First-principles data

We ran r²SCAN+U on thortveitite-type manganese pyrophosphate and found that its shear modulus is 52.7 GPa, its Young's modulus is 139 GPa, its Poisson ratio is 0.32, its density is 3.71 g/cm³, its hydrostatic bulk modulus is 124 GPa and its universal anisotropy index is 0.85. As measured, it has a density of 3.707 g/cm³ (298 K).
When CB electrons in C11H9CuIN3O (P-1) is calculated with r²SCAN + spin-orbit coupling (remark: The undoped crystal's own electrons and holes change the coefficient by 10 μV/K or more up to 10¹⁸ per cm³ at 900 K, and the second set's often at heavier doping and lower temperature too. Those values hang on the gap, and on giving electrons and holes the same relaxation time. r2SCAN usually makes a gap too narrow. HSE06 gives these bands a gap of 2.62 eV), the highest power factor over relaxation time (300 K) is 4.3 ×10¹⁰ W/(m K² s), the highest power factor over relaxation time (600 K) is 4.4 ×10¹⁰ W/(m K² s) and the highest power factor over relaxation time (900 K) is 3.9 ×10¹⁰ W/(m K² s).
When Al7P2As5 (I-4m2) is calculated with AM05, the calculated widest gap near the Fermi level is 1.405 eV and the calculated gap between filled and empty levels is 1.405 eV.
When C26H28N4O2 (P21/c) (under 0.5 GPa) is calculated with HSE06+D3(BJ) (remark: doubtful: the cell isn't fully relaxed; without LO-TO splitting), the highest zone-center phonon is 3281 cm-1.
We ran r²SCAN on HfBaSeS2 (Pnma) and found that its volume is 25 Å³/atom.
When TiAg2K2S4 (C222) is calculated with r²SCAN+rVV10, the energy above hull is 0.0 meV/atom, the cohesive energy is 3.95 eV/atom and the density is 3.53 g/cm³.
We ran r²SCAN+rVV10 on C18H20Cd2N10O12 (P-1) and found that its volume is 9 Å³/atom.
When orthorhombic PbBi2S4(001) on top of cubic barium stannate (110) is calculated with r²SCAN+rVV10, the work of separation is 1.16 J/m² and the shortest distance across is 2.19 Å.
When Ga2La5Ge (I4/mcm) is calculated with r²SCAN, the mean Bader basin volume (La) is 27.6 Å³, the mean Bader basin volume (Ga) is 30.8 Å³ and the mean Bader basin volume (Ge) is 36.3 Å³.
When CdBiSe2I (C2/m) is calculated with HSE06 + spin-orbit coupling, the undoped conductivity over relaxation time (best conducting, 900 K) is 0.0013 ×10¹⁸ per Ω m s, the undoped conductivity over relaxation time (second, 900 K) is 0.00027 ×10¹⁸ per Ω m s and the undoped conductivity over relaxation time (third, 900 K) is 0.00022 ×10¹⁸ per Ω m s.
We ran r²SCAN + spin-orbit coupling on CB electrons in AgBa2SbO6 (I4/m) (remark: The undoped crystal's own electrons and holes change the coefficient by 10 μV/K or more up to 10¹⁸ per cm³ at 600 K and up to 10¹⁹ at 900 K, and the second set's often at heavier doping and lower temperature too. Those values hang on the gap, and on giving electrons and holes the same relaxation time. r2SCAN usually makes a gap too narrow. HSE06 gives these bands a gap of 1.86 eV) and found that its Seebeck coefficient at 300 K (doping 1e+18 per cm³) is -778 μV/K, its Seebeck coefficient at 300 K (doping 1e+19 per cm³) is -580 μV/K, its Seebeck coefficient at 300 K (doping 1e+20 per cm³) is -382 μV/K and its Seebeck coefficient at 300 K (doping 1e+21 per cm³) is -186 μV/K.
We ran r²SCAN+U on SrMnTeO6 (P312) and found that its vibrational free energy (50 K) is 73 meV/atom, its vibrational free energy (100 K) is 72 meV/atom, its vibrational free energy (200 K) is 63 meV/atom, its vibrational free energy (298 K) is 48 meV/atom, its vibrational free energy (600 K) is -32 meV/atom and its vibrational free energy (1000 K) is -193 meV/atom.
We ran dielectric-dependent PBE0 on Hf0.8Mg0.2O1.8 on gallium nitride (remark: a learned potential made the glass) and found that its calculated insulator gap is 6.188 eV.
When IrNa3Cl7 (Cm) is calculated with r²SCAN+rVV10, the formation energy is -1.4 eV/atom.
When Ti6Sn2C (Fm-3m) is calculated with r²SCAN, the permittivity at 633 nm (ε1) is 8.0 and the permittivity at 633 nm (ε2) is 17.
We ran r²SCAN+U on o-lithium manganese(III) oxide and found that its elastic constant (C44) is 72.0 GPa, its elastic constant (C55) is 58.6 GPa and its elastic constant (C66) is 78.2 GPa.
When CB electrons in Ba3Zn3TeO14P2 (P321) is calculated with r²SCAN + spin-orbit coupling, the highest power factor over relaxation time (300 K) is 2.9 ×10¹⁰ W/(m K² s), the highest power factor over relaxation time (600 K) is 7.7 ×10¹⁰ W/(m K² s) and the highest power factor over relaxation time (900 K) is 13 ×10¹⁰ W/(m K² s).
We ran r²SCAN on Pd6NiTi2 (Fmmm) and found that its quadrupole coupling size (Ni) is 18.6 MHz and its highest NQR line (Ni) is 9.38 MHz.
We ran r²SCAN+U on NiEr2BaO5 (Immm) and found that its highest phonon frequency is 822 cm-1, its highest longitudinal phonon frequency at gamma is 822 cm-1, its mean phonon frequency is 282 cm-1, its Debye temperature of the mean phonon frequency is 541 K, its widest phonon gap is 154 cm-1 and its zero point energy is 52.4 meV/atom.
We ran r²SCAN on NbHf2B2 (P4/mbm) and found that its interband ε2 (3 eV) is 12 and its interband ε2 (5 eV) is 9.6.
When Rh4CoY5 (P4/mmm) is calculated with r²SCAN, the site moments (Co) is 1.48 μB.
We ran vdW-DF-cx on Cr3Si-type trimolybdenum silicide and found that its bulk modulus is 265 GPa.
We ran PET-OMAD-S (machine-learned potential) on PdSr3As4 (Immm) and found that its formation energy is -0.9 eV/atom.
We ran rVV10 on a sheet of V2CAs2 (R-3m) (2 layers) and found that its cleavage energy is 0.5 J/m2.
We ran rVV10 on Pt2HfSe3Te3 (P3m1) (remark: without LO-TO splitting) and found that its highest zone-center phonon is 205 cm-1.
When cadmium metaborate (I4/m) (-2.4% uniaxial deformation along [001]) is calculated with GW (G₀W₀@r²SCAN), the calculated smallest direct gap is 5.869 eV.
We ran r²SCAN on Bi20Ag9CrNa10Cs40 (P-1) (remark: the magnetic order is undecided) and found that its largest atomic moment is 4.15 μB, its magnetisation is 0.02 T and its lead of parallel spins over the best other order is 0.0 meV per magnetic atom.
We ran r²SCAN on ThCe4N5H4 (I-4) and found that its sizes of spin moments (with spin-orbit coupling, Ce) is 0.21 μB and its net spin moment (with spin-orbit coupling) is 0.97 μB per formula unit.
When lithium tungstate-IV (C2/c) (T/K = 300) is calculated with r²SCAN, the cubic forces at classical thermal displacements percent of harmonic is 16, the four phonon percent of heat carrying phonons scattering is 9 and the tunnelling percent of conductivity is 13.
When half-Heusler HfRhAs (F-43m) is calculated with r²SCAN, the largest longitudinal e is 0.32 C/m², the largest longitudinal d is 2.1 pC/N, the largest shear d is 3.6 pC/N, the size of hydrostatic d is 0.0 pC/N, the largest longitudinal g is 11.2 mV m/N and the largest thickness coupling k2 is 0.2 %.
We ran r²SCAN+U and HSE06 on double perovskite Ba2MnMoO6 (Fm-3m) and found that its highest polar longitudinal frequency is 712 cm-1.
We ran r²SCAN on the neutral Ge vacancy (V_Ge) in Cr2Ti4Ge5 (Ibam) (Ge-rich chemical potentials, position 8j, (x, y, z) = (0.1, 0.57, 0)) and found that its formation energy is 2.0 eV.